Compound & Symmetry & Theory & Remark & Result \\
\hline
Au$_{4}$RhMg$_{2}$ & I4/mmm & DFT (r2SCAN) & - & energy above hull 31 meV/atom; cohesive energy 3.62 eV/atom; states at Fermi level 0.33 per eV per atom; unenhanced Sommerfeld coefficient 5.46 mJ/(mol K²); density 12.37 g/cm³; formation energy with spin-orbit coupling -0.415 eV/atom \\
Ba2Rh3Bi4 & Fmmm & r2SCAN+rVV10 & - & energy above hull 83 meV/atom; cohesive energy 4.09 eV/atom; states at Fermi level 0.49 per eV per atom; unenhanced Sommerfeld coefficient 10.35 mJ/(mol K²); density 9.72 g/cm³; formation energy with spin-orbit coupling -0.504 eV/atom \\
RhYAs & Pnma & DFT (r2SCAN) & - & energy above hull 41 meV/atom; cohesive energy 5.37 eV/atom; states at Fermi level 0.67 per eV per atom; unenhanced Sommerfeld coefficient 4.74 mJ/(mol K²); density 8.02 g/cm³ \\
a-Ta$_{0.84}$W$_{0.16}$O$_{2.58}$ & - & r2SCAN+rVV10 & a learned potential made the glass & vibrational entropy at 300 K 2.50 k_B per atom; zero-point energy 72.0 meV/atom \\